Simulation summary

r²SCAN run on orthorhombic InZn₃La₂ in Fmmm finished: DOS(E_F) = 0.68 per eV per atom
r²SCAN run on HfPdSi in P21/m finished: DOS(E_F) = 0.24 per eV per atom
r²SCAN run on monoclinic FeSc₂GeSi in C2/m finished: DOS(E_F) = 0.35 per eV per atom
r²SCAN run on SrNiIn2 in Cmcm finished: DOS(E_F) = 0.56 per eV per atom